First-principles data

According to DFT-r2SCAN, Cs2LiBiO4 [P21/m] has a cell volume V of 355.4 Å³ and a number of formula units Z of 2.
According to PET-MAD-S 1.6 (machine-learned potential), K2InBiCl6 [R3] has a cell volume V (hexagonal axes) of 1015 Å³ and a number of atoms in the cell of 30.